First-principles data

Task: estimate the r2SCAN meta-GGA result for the (011) face of Si2CN4 (Aea2) (Si-terminated, with N beneath).
Answer: surface energy averaged over both terminations 1.81 J m-2 and mean direction-averaged surface stress (tensile positive) -0.7 N/m

Q: What does r2SCAN meta-GGA give for MgPd5Sb (P4/mmm)?
A: The volume is 16.8 A^3/atom.

Task: estimate the HSE06 hybrid DFT result for BiSiF7 (P2_1).
Answer: calculated band gap Eg 7.10 eV

Task: estimate the GGA-PBEsol result for B4PAsSb2 (Pmm2).
Answer: lowest optical phonon frequency at Γ (imaginary shown as negative) 108.3 1/cm, directionally averaged lattice thermal conductivity κL at 300 K 147.4 W/m-K and κl,avg (300 K, no isotope scattering) 180.1 W/m-K

Task: estimate the r2SCAN meta-GGA result for BiPd2Y2 (P4/mbm).
Answer: unscreened Drude plasma frequency ħω_p 4.44 eV, minimum Drude plasma frequency over polarization directions 3.33 eV, lowest plasmon frequency 12.02 eV, solar absorptivity of the opaque material 42 %, visible light transmission (VLT) through a 10 nm film 25 % and hyperbolic bandwidth 0.00 eV

Task: estimate the r2SCAN+rVV10 result for amorphous Zr27.3Ba9.1O63.6 (remark: a learned potential made the glass).
Answer: average Z*(Ba) 2.83 e, average Z*(O) -2.52 e and average Z*(Zr) 4.94 e

Task: estimate the r2SCAN+rVV10 result for Li2C2O2N8·4H2O (P-1).
Answer: calculated band gap Eg 3.49 eV

Q: What does r2SCAN meta-GGA give for Nb3ScN6 (C2/m)?
A: The formation energy is -1.21 eV/atom.

Q: What does r2SCAN+rVV10 with HSE06 band edges give for a substitutional Nd impurity at the Sr site in AlSr3As3 (Cmce) (site 16g at 0.18 0.19 0.87, in the growth that favours it most) (remark: further charges may be stable)?
A: The formation energy with the Fermi level at midgap is 0.47 eV.

Task: estimate the r2SCAN+rVV10 result for C22H22Ag2N8O6S2 (P-1).
Answer: average Bader volume per Ag atom 25.3 Å³, average Bader volume per C atom 10.5 Å³, average Bader volume per O atom 16.1 Å³, average Bader volume per N atom 13.7 Å³, average Bader volume per H atom 5.2 Å³ and average Bader volume per S atom 5.0 Å³

Q: What does r2SCAN meta-GGA give for PaCeNa2S4 (P2/m)?
A: The absolute value of the spin moment μS at the Ce site (SOC included) is 1.02 Bohr magnetons and the absolute value of the spin moment μS at the Pa site (SOC included) is 1.13 Bohr magnetons.

Q: What does r2SCAN shifted to the HSE06 gap give for CaUMo4O16 (P2/c)?
A: The lowest photon energy with direct absorption coefficient α_dir ≥ 1 μm⁻¹ is 3.98 eV, the calculated absorption onset relative to the band gap is 0.07 eV, the lowest photon energy with direct absorption coefficient α_dir ≥ 10 μm⁻¹ is 4.50 eV, the direct-transition absorption coefficient α(589 nm) is 0.00 per μm and the photovoltaic efficiency limit of a 0.5 μm film from direct optical transitions is 0.0 %.

Q: What does r2SCAN meta-GGA give for Cu2PdY8 (C2/m)?
A: The Y 4d orbital occupancy per atom is 2.1, the occupied Y 4d band center relative to the Fermi level is -1.33 eV, the Pd 4d orbital occupancy per atom is 9.2, the occupied Pd 4d band center relative to the Fermi level is -3.47 eV, the Cu 3d orbital occupancy per atom is 9.6 and the occupied Cu 3d band center relative to the Fermi level is -3.25 eV.

Task: estimate the r2SCAN+U shifted to the HSE06 gap result for HfUAcO6 (P-31c).
Answer: refractive index n (λ → ∞) 1.96, electronic contribution to the dielectric constant 3.83, index of refraction at 589 nm 1.99, optical birefringence (λ → ∞) 0.119, birefringence (λ = 589 nm) 0.129 and Abbe's number 39

Q: What does HSE06 hybrid DFT give for a substitutional Sc impurity at the Mg site in rutile magnesium fluoride?
A: The trap level Et − Ev (+1/0) is 7.71 eV and the trap depth Ec − Et (+1/0) is 1.76 eV.

Q: What does r2SCAN meta-GGA give for Ni5Se8 (F-43m)?
A: The real part of the dielectric function at 633 nm is -3.1 and the absorptive part ε2 of the complex permittivity for 633 nm light is 17.